Simulation summary

At the r2SCAN meta-GGA level, the interface between dinickel germanide and AlGaAs2 (001) shows an interface energy E_int of 1.28 J m-2.